DFT results

r²SCAN predicts that MgPd6Ga5 [Cmmm] has an unscreened intraband plasma energy of 6.88 eV, a smallest principal Drude plasma energy ħω_p of 6.66 eV, a lowest plasmon frequency of 13.21 eV, a localized surface plasmon resonance quality factor −ε_1/ε_2 at 633 nm of 1.5, a percentage of solar radiation absorbed by an opaque slab of 28 % and a visible light transmission (VLT) through a 10 nm film of 53 %.